Computed values

Within DFT (r2SCAN), Rh3Cu6InSn2 in #12 (shear strain of +4.5% between the [010] and [100] directions) (remark: without LO-TO splitting) is found to have an ω_max(Γ) of 236 cm^-1.

Within HSE06+D3(BJ), LaBiO2I2 in #99 (remark: without LO-TO splitting) is found to have an ω_max(Γ) of 465 cm^-1.